Computed values

ThRu (space group Cmcm) by r²SCAN -> total e–ph coupling constant 0.46, percentage of the electron-phonon coupling constant λ from the three lowest branches 44 %, T_c 0.40 K, superconducting Tc from anisotropic theory 0.49 K, superconducting transition temperature from the McMillan formula 0.49 K, Allen-Dynes superconducting critical temperature 0.49 K